Simulation summary

When triclinic ordered MgAs0.5P3.5 (space group P1) is calculated with r2SCANh, the median photon energy hν for optical transitions is 5.277 eV.